{"formula": "Amm2 BaTiO3(010) on Pm-3m SrTiO3(100), fit 3", "xc": "r²SCAN+rVV10", "work of separation [J/m²]": 1.24, "shortest distance across [Å]": 1.93, "interface dipole [eV]": -0.578}
{"formula": "WO2 (tungsten oxide)", "sg": "No. 70", "xc": "DFT (r2SCAN)", "density of states within about 0.4 eV of the Fermi level [states/eV per atom]": 0.287}
{"formula": "Sc-Zr-Al compound ScZr3Al8", "sg": "No. 156", "xc": "DFT (r2SCAN)", "energy of formation [eV/atom]": -0.58}
{"formula": "TaOBr3", "sg": "No. 136", "xc": "DFT (r2SCAN)", "static permittivity": 28.3}